According to HSE06+SOC, Ca$_{2}$Mg$_{2}$CuP$_{3}$ (P6$_{3}$/mmc) has a undoped Seebeck coefficient (a, 600 K) of 30 μV/K and a undoped Seebeck coefficient (a, 900 K) of 38 μV/K.
According to r²SCAN, FeAsSe (P21) has an elastic constant (C11) of 289 GPa, an elastic constant (C12) of 49.9 GPa, an elastic constant (C13) of 59.9 GPa, an elastic constant (C22) of 326 GPa, an elastic constant (C23) of 46.8 GPa and an elastic constant (C33) of 287 GPa.
According to r²SCAN, YV$_{2}$Ge$_{2}$ (I4/mmm) has a reflectance (450 nm) of 48 %, a reflectance (550 nm) of 52 %, a reflectance (633 nm) of 53 % and a reflectance (650 nm) of 54 %.
According to r2SCAN+rVV10, Ba$_{3}$Ca$_{2}$As$_{4}$ (C2/m) has a states at the Fermi level per eV per atom of its element (Ba 5d) of 0.018, a states at the Fermi level per eV per atom of its element (Ca 3d) of 0.008, a states at the Fermi level per eV per atom of its element (As 4s) of 0.002 and a states at the Fermi level per eV per atom of its element (As 4p) of 0.042.
At the r²SCAN level, La$_{6}$HgGe$_{2}$S$_{14}$ (P3) shows a volume of 24 Å³ per atom.
According to r2SCAN with HSE06 band edges, substitutional vanadium on the U site in Ba$_{2}$CaUO$_{6}$ (C2/m) has an emission width at 300 K (electron capture at charge 0) of 0.62 eV.
At the r2SCAN with HSE06 band edges level, a Ga$_{\mathrm{i}}$ center in Ga$_{4}$SnO$_{7}$ (Pmn2$_{1}$) (remark: further charges may be stable) shows an emission width at 300 K (electron capture at charge +3) of 0.59 eV.
At the r2SCAN with HSE06 band edges level, Cl on O's site in BaWO4 (P21/c) (site 4e at 0.14 0.75 0.71) (remark: further charges may be stable) shows an emission width at 300 K (hole capture at charge 0) of 0.68 eV.